Computed values

* Mg8V5O16 (space group P-1, triclinic), gap: own, wavelength: 589, thickness: 50: r2SCAN+U calculated offset of the absorption edge above Eg 0.05 eV, calculated Kane energy EP of the lowest direct interband transition 0.00 eV, index of refraction at 589 nm 1.97, birefringence value (Δn) at λ = 589 nm 0.218